DFT results

* YIn4N5 (yttrium indium nitride) (I-4m2): HSE06 hybrid DFT min. optical phonon freq. at Γ (imag. as negative) 73.56 cm^-1
* Ca3Ga3N5 (P-1): HSE06 hybrid DFT calculated band-gap energy 2.91 eV
* Ba2BiBr (barium bismuth bromide) (R-3m): r²SCAN+rVV10 calculated smallest direct gap 1.11 eV, calculated band gap including spin-orbit coupling 0.55 eV
* D019 MoRh3 (P63/mmc), at 600 K: r2SCAN meta-GGA cubic force at classical thermal amplitudes (% of harmonic) 20, 100 × τ_4ph⁻¹/τ_total⁻¹ for heat-carrying modes 25, percentage of lattice thermal conductivity from wave-like tunnelling 4